DFT results

- Ga3ScC3 (No. 194): HSE12s unit cell volume (14 atoms) 167.8 Å³
- WGe2Ru (Fm-3m): DFT (PBEsol) unit cell volume 228.5 Å³, number of formula units Z 4